Computed values

crystal & theory & remark & work of separation [J/m²] \\
\hline
Cu (110) (Fm-3m)/Ge₂ON₂ (110) (Cmc2₁) interface & r2SCAN+rVV10 & this method failed a lab check: work of separation & 1.93 \\